DFT results

Compound; Space group; Theory; Result
Sr6Lu2Al4O15; C2; r²SCAN shifted to the HSE06 gap; "refractive index at long wavelengths 1.78; electronic permittivity 3.17; refractive index at 589 nm 1.80; birefringence at long wavelengths 0.020; birefringence at 589 nm 0.020; Abbe number 50"
NaLi2I2Br; Cmc21; r²SCAN+rVV10 shifted to the HSE06 gap; "refractive index at long wavelengths 1.72; electronic permittivity 2.96; refractive index at 589 nm 1.76; birefringence at long wavelengths 0.012; birefringence at 589 nm 0.014; Abbe number 29"
BiGaRuO6; P42nm; r²SCAN shifted to the HSE06 gap; "refractive index at long wavelengths 3.07; electronic permittivity 9.44; refractive index at 589 nm 2.64; birefringence at long wavelengths 1.063; birefringence at 589 nm 0.681; onset of direct absorption at 1 per μm 1.09 eV"
Fe2O(CO3)2; C2/c; r²SCAN+U+rVV10 shifted to the HSE06 gap; "refractive index at long wavelengths 1.80; electronic permittivity 3.25; refractive index at 589 nm 1.86; birefringence at long wavelengths 0.081; birefringence at 589 nm 0.113; Abbe number 20"
PbFCl-type LaSeF; P4/nmm; r²SCAN shifted to the HSE06 gap; "refractive index at long wavelengths 2.43; electronic permittivity 5.88; refractive index at 589 nm 2.59; birefringence at long wavelengths 0.161; birefringence at 589 nm 0.231; onset of direct absorption at 1 per μm 2.68 eV"
AcAuAsH; P3m1; r²SCAN shifted to the HSE06 gap; "refractive index at long wavelengths 3.99; electronic permittivity 15.9; refractive index at 589 nm 3.80; birefringence at long wavelengths 0.187; birefringence at 589 nm 0.096; onset of direct absorption at 1 per μm 1.02 eV"
Ra2ZnP2; Ibam; r²SCAN+rVV10 shifted to the HSE06 gap; "refractive index at long wavelengths 2.93; electronic permittivity 8.57; refractive index at 589 nm 3.55; birefringence at long wavelengths 0.190; birefringence at 589 nm 0.365; onset of direct absorption at 1 per μm 1.61 eV"
CsBiBrF3; C2/m; r²SCAN shifted to the HSE06 gap; "refractive index at long wavelengths 1.76; electronic permittivity 3.11; refractive index at 589 nm 1.80; birefringence at long wavelengths 0.081; birefringence at 589 nm 0.094; Abbe number 28"